Calculated properties

| Compound | Symmetry | Functional | Unit cell volume (Z = 4) [Å³] |
|---|---|---|---|
| Cr₆PdPtN₂ | No. 225 | HSE | 436.1 |